First-principles data

crystal  space group  method  colour CIELAB (L*)  colour CIELAB (a*)  colour CIELAB (b*)  colour CIELAB (C*)
MgPt4Ge2  #136  r2SCAN meta-GGA  79  -3  3  4
Ti4ZnGeN2  P-6m2  r2SCAN meta-GGA  77  -1  3  3